rhombohedral Ga2O3(10-11)/hexagonal BaNiO3(11-20) stack
functional: r²SCAN+rVV10 with HSE06 band edges
barrier height for holes going from Ga2O3 to BaNiO3: -0.40 eV
barrier height for electrons going from BaNiO3 to Ga2O3: 1.03 eV

tetragonal GeTiW in P4/nmm
functional: mBEEF
volume: 15.8 A^3/atom

Sc5Ni2Ge in I4/mcm
functional: r²SCAN
volume: 18.7 A^3/atom

Y3HfCo8 in R3m
functional: r²SCAN
Y spin moment magnitude (with SOC): 0.29 Bohr magnetons
Hf spin moment magnitude (with SOC): 0.39 Bohr magnetons
total spin magnetic moment with spin-orbit coupling: 7.98 μB per formula unit

monoclinic Nb6RhTa3 in P2_1/m
functional: r²SCAN
ρλ along the worst axis: 12.5 ×10⁻¹⁶ Ω m²

tetragonal AgCuSe4SnZn in I-4, Al(Sn) center, in the growth that favours it most
functional: r²SCAN+rVV10 with HSE06 band edges
formation energy with the Fermi level at midgap: 0.36 eV

cubic GeIrMn3 in P2_13, dilute limit of Y doping
functional: r²SCAN
remark: it replaces Mn; with a chemical potential of -0.2 eV for the replaced atom
dissolution energy from the elemental solute: -0.27 eV

CsCl-type SSr(110), SSr termination above SSr
functional: r²SCAN
surface formation energy: 0.63 J/m²